| Formula | Space group | Case | Functional | Cleavage energy [J/m2] |
|---|---|---|---|---|
| TiOBr | Pmmn | sheet, 2 layers | DFT-LDA | 0.3 |